cubic Sr3PbSe4 (Pm-3m, #221) / r2SCAN+rVV10 / unit cell volume (Z = 1) 240.3 Å³
cubic BaAgAlH6 (F-43m, #216) / PET-MAD-S 1.6 (machine-learned potential) / unit cell volume 469.4 Å³ / number of atoms in the cell 36
Ba2MnFeO6 (Fm-3m) / r2SCAN+U / unit cell volume 498.4 Å³ / number of formula units Z 4
tetragonal La2Pt4InSn3 (P-4m2, #115) / PET-MAD-S 1.6 (machine-learned potential) / unit cell volume (Z = 1) 226.9 Å³ / volume per atom 22.69 Å³
InSb (P4/nmm) / r2SCAN+rVV10 / unit cell volume (Z = 2) 115.7 Å³
ScInSe3 (P21/m) / rev-vdW-DF2 / unit cell volume (Z = 2) 275.9 Å³
NaCl-type SrSe / PET-OMAD-S (machine-learned potential) / unit cell volume (8 atoms) 238.0 Å³
YCl3 (C2/m) / PBE / unit cell volume 577.9 Å³ / number of atoms in the cell 16
Pt3AsTe2 (Cmcm) / r2SCAN / unit cell volume 505.9 Å³ / number of formula units Z 4
tetragonal Zr2PdAu (P4/mmm, #123) / PET-MAD-S 1.6 (machine-learned potential) / unit cell volume (4 atoms) 76.36 Å³ / volume per atom 19.09 Å³
ScTiSiP (Cmcm) / r2SCAN / unit cell volume (Z = 4) 269.6 Å³
orthorhombic tridymite (SiO2) (C2221) / SevenNet-0 (machine-learned potential) / unit cell volume 377.9 Å³ / number of formula units Z 8
rhombohedral LiK2BiBr6 (R3, #146) / r2SCAN / unit cell volume (hexagonal axes) 993.0 Å³ / number of atoms in the cell 30
monoclinic Ga2S3 (Cc, #9) / PBEsol / unit cell volume (20 atoms) 424.5 Å³
cubic WZn7 (Fm-3m, #225) / rMS-RPBEl / unit cell volume (Z = 4) 459.1 Å³
half-Heusler NbIrSn / MACE-MPA-0 (machine-learned potential) / unit cell volume 245.5 Å³ / number of atoms in the cell 12